Computed values

[r2SCAN+rVV10] Li2Mg[B6O7(OH)6]2·2H2O (P-1): E_hull = 0.0 meV atom⁻¹, atomization energy per atom = 5.38 eV atom⁻¹, crystallographic density D_x = 2.08 g/cm3
[DFT (r2SCAN)] LiGaH3 (P2_1/c): per-atom electron population of the occupied Ga(4s) states = 1.0, Ga 4s-band center vs. VBM (occupied states) = -6.65 eV, per-atom electron population of the occupied Ga(4p) states = 2.2, Ga 4p-band center vs. VBM (occupied states) = -2.10 eV, per-atom electron population of the occupied H(1s) states = 1.2, H 1s-band center vs. VBM (occupied states) = -3.10 eV
[r2SCAN with HSE06 band edges] Hg2P2O7·2H2O (P-1), N_O defect, on the 2i (0.12, 0.17, 0.56) site: charge-state transition level (1+/1-) referenced to the VBM = 1.95 eV, charge-state transition level (1+/1-) under the CBM = 1.82 eV
[DFT-PBEsol] A15 V3Au: softest optical mode frequency at q = 0 (negative if unstable) = 86.06 cm⁻¹
[HSE06+BSE] Tl3SbF6 (R3): binding energy of the lowest zero-momentum exciton = 0.773 eV, lowest dipole-allowed exciton energy = 3.933 eV, real part of the complex refractive index at 589 nm with excitonic effects = 2.117
[DFT (r2SCAN)] FeRu4Ga3 (I4/mmm): shear modulus G = 113 GPa, Young's modulus = 291 GPa, Poisson's ratio (μ) = 0.29, crystallographic density D_x = 10.4 g/cm3, bulk modulus B = 231 GPa, universal anisotropy index A^U = 0.33
[r2SCAN with HSE06 band edges] LiCuO (I4/mmm), Mn_Li defect: unpaired electron number in the q = +1 state = 5, unpaired electron number in the q = 0 state = 4
[r2SCAN+rVV10] P63/mmc Cr2AlC(0001) on P63mc AlN(11-20) (remark: this method failed a lab check: work of separation): work of separation (WoS) = 2.93 J m⁻²
[DFT (r2SCAN)] Sr2ZnCd3Ga2Si2 (C2) (remark: without LO-TO splitting): highest Γ-point phonon frequency = 321 cm⁻¹
[r2SCAN+rVV10] (103)-oriented MgAl2SiN4 surface (I-42m): surface energy σ = 3.10 J m⁻²
[hybrid DFT (HSE06)] Na2CaAsF (P4/mmm): calculated energy gap = 1.91 eV
[hybrid DFT (HSE06)] MnPuI6 (P-31m): calculated minimum direct band gap = 1.12 eV
[hybrid DFT (HSE06)] (010)-oriented ScVPt2Sn2 surface (Pmn2_1), top layer ScSn, then Pt, from the bulk band edges: surface EA = 3.85 eV
[r2SCAN+rVV10] La2FeSi (R3m): average partial charge on lanthanum by Bader partitioning = 0.90 e, average partial charge on iron by Bader partitioning = -0.63 e, average partial charge on silicon by Bader partitioning = -1.17 e
[r2SCAN with spin–orbit coupling] Sr2CaP2 (Cmc21), electrons: largest ratio of power factor to scattering time at 300 K = 6.8 ×10¹⁰ W/(m K² s), largest ratio of power factor to scattering time at 600 K = 18 ×10¹⁰ W/(m K² s), largest ratio of power factor to scattering time at 900 K = 29 ×10¹⁰ W/(m K² s)
[r2SCAN+rVV10] film of AlB2-type YSi2(10-10) on chalcopyrite CuAlTe2(110): minimum interfacial distance = 2.32 angstrom, interface dipole (ID) = -0.212 eV
[DFT (r2SCAN)] SrScCu10 (Pmmm): real dielectric function ε_1(633 nm) = -7.6, imaginary dielectric function ε_2(633 nm) = 11
[r2SCAN+rVV10] Rb2SrBe2H8 (R-3m): electron DOS mass m_de = 1.9 m_0, effective density of states for electrons at T = 300 K = 6.5e+19 per cm³, spacing of the two lowest CBs = 0.00 eV, m_h* = 3.1 m_0, m*_DOS,h = 3.2 m_0, valence band effective density of states N_v at 300 K = 1.4e+20 per cm³
[r2SCAN with HSE06 band edges] Y4C7 (P2_1/c), V_C defect, lattice site 2a (0 0 0), growth environment most favourable for its incorporation: formation energy in the +3 charge state with the Fermi level at the valence band maximum = -0.64 eV, formation energy in the +2 charge state with the Fermi level at the valence band maximum = -0.61 eV, formation energy in the +1 charge state with the Fermi level at the valence band maximum = -0.32 eV, formation energy in the 0 charge state with the Fermi level at the valence band maximum = -0.01 eV
[DFT (r2SCAN)] Hf2Ti3C4 (C2/m): imaginary dielectric function ε_2 (interband only) at 3 eV = 15, imaginary dielectric function ε_2 (interband only) at 5 eV = 9.7
[r2SCAN+rVV10] Si2As2O7 (P-1): B/G = 1.57, longitudinal sound velocity = 3.23 km/s, transverse acoustic velocity = 1.90 km/s, mean acoustic wave velocity = 2.10 km/s, Debye characteristic temperature = 258 K, theoretical minimum κ_L = 0.66 W m-1 K-1
[r2SCAN+U+rVV10 shifted to the HSE06 gap] Pb3VBr2Cl6 (C2/m): index of refraction at 589 nm for light polarized 31° from the c-axis = 2.06, n (E ∥ b, λ = 589 nm) = 2.11, principal refractive index at 589 nm (29° from a) = 2.20
[hybrid DFT (HSE06)] KAg2VO4 (I-42m): softest optical mode frequency at q = 0 (negative if unstable) = 38.27 cm⁻¹
[DFT (r2SCAN)] RuCo2NiSi8 (P4/mmm), (001) plane strained biaxially by +2%: ρ_ph(300 K) in the ab plane = 35.99 μΩ cm, phonon-limited electrical resistivity ρ_c at 300 K = 43.39 μΩ cm, total EPC strength λ = 1.108, electronic mean free path at T = 300 K = 3.724 nm
[DFT (r2SCAN)] ZrPd2Bi (P4/mmm): magnitude of e²qQ/h at the Pd site = 127 MHz, highest NQR transition frequency for Pd = 38.2 MHz, V_zz(Bi) = -61.5 ×10²¹ V/m², EFG asymmetry parameter η at the Bi site = 0.00, magnitude of e²qQ/h at the Bi site = 628 MHz, highest NQR transition frequency for Bi = 105 MHz
[r2SCAN+U] (10-14)-oriented AgCoF3 surface (R-3c), top layer F, then AgCoF: m_loc of the uppermost Co sites = 2.58 μB
[r2SCAN+rVV10] SbS24Cl3 (R3m): E_hull = 5 meV atom⁻¹, atomization energy per atom = 3.03 eV atom⁻¹, crystallographic density D_x = 2.26 g/cm3, SOC-corrected formation energy = -0.151 eV atom⁻¹
[hybrid DFT (HSE06)] (0001)-oriented BaPb3 surface (R-3m), film 5.7 angstroms in thickness (remark: doubtful: it includes the strain energy of another functional's geometry): surface energy σ = 0.33 J m⁻²
[PET-MAD-S 1.6 (machine-learned potential)] Al6As5Sb (P3m1): softest optical mode frequency at q = 0 (negative if unstable) = 40.55 cm⁻¹, mean κ_lat (T = 300 K) = 39.89 W m-1 K-1, lattice thermal conductivity perpendicular to the c axis at 300 K = 48.56 W m-1 K-1, c-axis lattice thermal conductivity at 300 K = 22.56 W m-1 K-1, directionally averaged lattice thermal conductivity at 300 K without isotope scattering = 40.15 W m-1 K-1
[DFT (r2SCAN)] ScNi6Ga6 (Immm): net magnetization = 0.06 μ_B/atom
[DFT (r2SCAN)] Cu2CdSiSe4 (I-42m): maximum Pockels coefficient r_max = 3.03 pm/V, max. electro-optic FOM (n³r) = 75.2 pm/V, max. EO figure of merit n³r/ε_r (ε_r parallel to the field) = 6.72 pm/V
[DFT (r2SCAN)] Pd3Au4Bi (I4/mmm): ω_p = 4.77 eV, root mean square (RMS) electron velocity on the Fermi surface = 6.65 ×10⁵ m/s, product of electrical resistivity ρ and carrier mean free path λ = 15.3 ×10⁻¹⁶ Ω m², lowest plasma frequency ω_p = 4.51 eV, ω_p,max = 4.89 eV, ρλ product along the best axis = 14.8 ×10⁻¹⁶ Ω m²